Simulation summary

Li₂SnPbBr₆ (lithium tin lead bromide) in Pm by hybrid DFT (HSE06) => unit-cell volume (Z = 1) 337.4 Å³
SrClI in C2/m by rVV10 => volume of the unit cell (Z = 4) 436.4 Å³
Y2Au3GaAl4 in P-4m2 by DFT (r2SCAN) => volume of the unit cell 192.9 Å³, number of atoms in the cell 10
Al₃Ga₃NP₅ in Pmm2 by GFN1-xTB (tight binding) => conventional cell volume 243.9 Å³, number of formula units Z 1
BrCsF₆ in R3̄m by DFT (r2SCAN) => conventional cell volume (hexagonal axes) 450.9 Å³, number of formula units Z 3
Li₄Pt₉H₂₇ (lithium platinum hydride) in P6/mmm by DFT (r2SCAN) => unit cell volume (40 atoms) 402.4 Å³, volume per atom 10.06 Å³
MnFeCo2 in P4/mmm by DFT (PBEsol) => unit cell volume 44.86 Å³, number of atoms in the cell 4
B1 HfN by DFT (PBEsol) => unit cell volume 90.54 Å³, number of formula units Z 4
TiTaMoIr intermetallic in F4̄3m by hybrid DFT (HSE06) => unit cell volume (16 atoms) 248.5 Å³
Y₃Mg₃ZnGa₂ intermetallic in P6̄2m by DFT (r2SCAN) => unit cell volume 202.0 Å³, number of formula units Z 1
Hf₄PdAg intermetallic in Cmmm by MACE-MPA-0 (machine-learned potential) => volume of the conventional unit cell 239.7 Å³, number of atoms in the cell 12, volume per atom 19.98 Å³
BaIrRhCu intermetallic in R3m by DFT (PBEsol) => cell volume (hexagonal axes, 12 atoms) 263.8 Å³
ScGaO3 in R3c by PET-OMat-S (machine-learned potential) => unit cell volume (hexagonal axes) 330.1 Å³, number of formula units Z 6, volume per atom 11.00 Å³
NbSn2S4Se2 in P3m1 by r2SCAN+D3(BJ) => unit cell volume (Z = 1) 208.1 Å³, volume per atom 23.12 Å³
FeNi₆Si (iron nickel silicide) in P4/mmm by DFT (r2SCAN) => conventional cell volume (8 atoms) 85.20 Å³
CrPd₂₃Sb₁₂Te₁₂ in R3 by DFT (r2SCAN) => unit-cell volume (hexagonal axes) 3066 Å³, number of atoms in the cell 144
N₄Si₂Sn in Imma by DFT (r2SCAN) => unit cell volume (Z = 4) 276.3 Å³, volume per atom 9.868 Å³
GaYN2 in P-4m2 by PBE+D3(BJ) => cell volume V (Z = 1) 58.48 Å³, volume per atom 14.62 Å³
Mg₂Se₃Sn₂Te in Cm by HSE12s => cell volume V 410.9 Å³, number of formula units Z 2
Ga₂SSe in R3m by r2SCAN+D3(BJ) => unit-cell volume (hexagonal axes) 274.7 Å³, number of atoms in the cell 12
BrCl₃Gd₂ in P3m1 by r2SCAN+rVV10 => cell volume (6 atoms) 161.4 Å³
Ta₄Mo intermetallic in I4/m by EAM (force field) => conventional cell volume 174.9 Å³, number of atoms in the cell 10, volume per atom 17.49 Å³
Al₂Fe₆NP in C2/m by PET-OMat-S (machine-learned potential) => unit-cell volume (20 atoms) 233.8 Å³
MgSc2O4 in I4/mmm by DFT (r2SCAN) => volume of the conventional unit cell (14 atoms) 151.0 Å³